Computed values

Formula; Symmetry; Theory; Result
ZnNaSb; P63mc; PET-OMat-S (machine-learned potential); lowest optical phonon at the zone centre (negative if imaginary) 74.56 cm⁻¹
TaLi3Se2Te2; Cmm2; r2SCAN+D3(BJ); "lowest optical phonon at the zone centre (negative if imaginary) 39.20 cm⁻¹; mean electronic relative permittivity 3.857; long-wavelength refractive index (mean over directions) 1.964"